First-principles data

Q: What does r2SCAN+rVV10 give for Sb2AsP (space group Pm)?
A: The L* (CIELAB colour) is 84, the color coordinate a* is 1, the b* is -4 and the C*ab is 4.

Task: estimate the r²SCAN result for TiNi₁₂Si₃ (space group P4/mmm).
Answer: L* (CIELAB colour) 84, color coordinate a* 1, b* 5 and C*ab 5

Task: estimate the r²SCAN result for La2Ag3In4Al (space group P-4m2).
Answer: L* (CIELAB colour) 77, color coordinate a* 0.00, b* 2 and C*ab 2

Q: What does r²SCAN give for PdPt4Au (space group P4/mmm)?
A: The L* (CIELAB colour) is 88, the color coordinate a* is 0.00, the b* is 5 and the C*ab is 5.